DFT results

HSE06 gives B on Si's site next to C on Si's site in α-quartz SiO2 [P3221] a binding energy (positive if they attract) (B_Si(0) + C_Si(0) → B_Si–C_Si(0)) of 1.00 eV and a binding energy (positive if they attract) (B_Si(-1) + C_Si(0) → B_Si–C_Si(-1)) of -0.16 eV. PBE0 gives a nearest-neighbor Si_{Hf}–In_{Hf} pair in m-hafnia (remark: the host may rearrange around In_Hf–Si_Hf(+2); the host may rearrange around In_Hf(+1)) a binding energy (positive if they attract) (In_Hf(+1) + Si_Hf(+1) → In_Hf–Si_Hf(+2)) of 0.49 eV. PBE0 gives a nearest-neighbor Ge_{Al}–C_{Al} pair in α-aluminum oxide (remark: C_Al–Ge_Al(-2) has rearranged away from the named sites; the host may rearrange around C_Al–Ge_Al(-2)) a binding energy (positive if they attract) (C_Al(-1) + Ge_Al(-1) → C_Al–Ge_Al(-2)) of 1.71 eV. HSE06 gives a nearest-neighbor Y_{Zr}–Al_{Hf} pair in HZO [#7] (an ordered alloy) a binding energy (positive if they attract) (Fermi level at mid-gap) of -0.02 eV and a binding energy (positive if they attract) (Fermi level at the conduction band's bottom) of -0.02 eV. r2SCAN gives a nearest-neighbor N_{O}–Ge_{Zr} pair in baddeleyite (zirconium dioxide) (remark: the host may rearrange around N_O(+3)) a binding energy (positive if they attract) (Ge_Zr(0) + N_O(+3) → Ge_Zr–N_O(+3)) of 2.05 eV.